Formula & Symmetry & Case & Method & Remark & Electronic heat capacity coefficient γ [mJ/(mol K²)] \\
\hline
Mn-Cu compound Mn5Cu & Cmmm & - & PBEsol+DMFT & - & 47.772 \\
Co3N & P6322 & - & PBEsol+DMFT & - & 41.96 \\
YNi2In & P63/mmc & - & PBEsol+DMFT & - & 7.692 \\
CoNi2InSb (cobalt nickel indium antimonide) & P3m1 & - & PBEsol+DMFT & - & 14.030 \\
Co-In compound CoIn2 & - & film, in (101) orientation,, around 8 angstroms thick, outermost cobalt swapped out for iridium & PBEsol+DMFT & - & 8.577 \\
Pd-Co-In compound Pd3Co2In2 & C2/m & biaxially strained by -3% in the (100) plane & PBEsol+DMFT & - & 71.40 \\
LaRh2B2N & I4/mmm & - & PBEsol+DMFT & - & 2.430 \\
ZrNiSi & I4/mmm & - & PBEsol+DMFT & - & 6.288 \\
Fe5Sn2Si (iron tin silicide) & Cmmm & uniaxial [010] strain of +1.5% & PBEsol+DMFT & not the ground state & 64.200 \\
Hf3Pd2Al3 & P-62m & - & PBEsol+DMFT & - & 11.128 \\
Sc-Co-Al compound ScCoAl2 & P4/mmm & - & PBEsol+DMFT & - & 9.460 \\
Rh-Ni-Ga compound Rh3NiGa2 & P-3m1 & uniaxial [1-100] strain of -2% & PBEsol+DMFT & - & 27.180 \\